Computed values

With DFT-r2SCAN, we obtain for cubic ruthenium aluminum antimonide (Ru<sub>2</sub>AlSb) (Fm-3m, #225) a Drude plasma energy ħΩ_p of 3.53 eV, a root-mean-square Fermi velocity of 8.87 ×10⁵ m/s and a ρ<sub>0</sub> × λ of 37.1 ×10⁻¹⁶ Ω m².

With DFT-r2SCAN, we obtain for hexagonal intermetallic CaPtIn (P-62m, #189) an electronic density of states at the Fermi level N(E<sub>F</sub>) of 0.47 per eV per atom.